First-principles data

r2SCAN gives CoNi2Ga4 (space group I4/mmm) an absorption of a small sphere in water (400 to 700 nm) of 20 μm²/μm³ and an absorption of a small sphere in water (700 to 1350 nm) of 8.2 μm²/μm³. r2SCAN predicts that hexagonal Pd₂Mg₄GeSi (space group P6̄m2) has an absorption of a small sphere in water (400 to 700 nm) of 15 μm²/μm³ and an absorption of a small sphere in water (700 to 1350 nm) of 5.1 μm²/μm³. r2SCAN predicts that cubic ZnCuPd₂ (space group Fm3̄m) has an absorption of a small sphere in water (400 to 700 nm) of 21 μm²/μm³ and an absorption of a small sphere in water (700 to 1350 nm) of 5.1 μm²/μm³. r2SCAN gives Zr3N2 (space group Immm) an absorption of a small sphere in water (400 to 700 nm) of 17 μm²/μm³ and an absorption of a small sphere in water (700 to 1350 nm) of 5.2 μm²/μm³. r2SCAN gives Ca2Au7Zn (space group P-4m2) an absorption of a small sphere in water (400 to 700 nm) of 29 μm²/μm³ and an absorption of a small sphere in water (700 to 1350 nm) of 5.3 μm²/μm³. r2SCAN predicts that LaNi2AsN (space group Cmcm) has an absorption of a small sphere in water (400 to 700 nm) of 22 μm²/μm³ and an absorption of a small sphere in water (700 to 1350 nm) of 8.1 μm²/μm³. r2SCAN predicts that orthorhombic InPd₅Mg₂ (space group Pbam) has an absorption of a small sphere in water (400 to 700 nm) of 19 μm²/μm³ and an absorption of a small sphere in water (700 to 1350 nm) of 3.6 μm²/μm³. r2SCAN+rVV10 predicts that BaAg2ScSe4 (space group I222) has an absorption of a small sphere in water (400 to 700 nm) of 6.0 μm²/μm³ and an absorption of a small sphere in water (700 to 1350 nm) of 6.0 μm²/μm³.